First-principles data

trigonal Ag₂FeAlO₄ (P3̄m1) / r2SCAN+U / bulk modulus 160 GPa
Pt3Zn2Al (Cmmm) / DFT-r2SCAN / frequency of the lowest Γ-point optical mode (negative values denote imaginary frequencies) -45.53 cm^-1
InAl₃N₄ (Cm), erbium at the indium position / r2SCAN with HSE06 band edges (remark: 4f levels left out) / (1+/0) defect level above the top of the valence band 0.10 eV / (1+/0) defect level below the bottom of the conduction band 3.40 eV
Sr3Ce2UN6 (C2/m) / DFT-r2SCAN / magnetic moment 0.0 Bohr magnetons per atom
rhombohedral LaFe₂Al (R3̄m) / PET-OMat-S (machine-learned potential) / frequency of the lowest Γ-point optical mode (negative values denote imaginary frequencies) 80.21 cm^-1
(101)-oriented orthorhombic Ca₂CuO₃ surface (Immm), outermost layer Ca, subsurface O, from the bulk band edges / DFT-HSE06 / surface electron affinity (EA) -0.4 eV
rhombohedral Sm₅Tb₃N₈ (R3̄m) / DFT-r2SCAN (remark: 4f levels left out) / computed energy band gap 0.2 eV
Ba5Hf4S13 (I4/mmm), holes / r2SCAN with spin–orbit coupling (remark: The undoped crystal's own electrons and holes change the coefficient by 10 μV/K or more up to 10¹⁹ per cm³ at 900 K, and the second set's often at heavier doping and lower temperature too. Those values hang on the gap, and on giving electrons and holes the same relaxation time. r2SCAN usually makes a gap too narrow. HSE06 gives these bands a gap of 1.37 eV) / thermoelectric power at 900 K and a carrier density of 1e+19 cm⁻³ 535 μV/K / thermoelectric power at 900 K and a carrier density of 1e+20 cm⁻³ 360 μV/K / thermoelectric power at 900 K and a carrier density of 1e+21 cm⁻³ 160 μV/K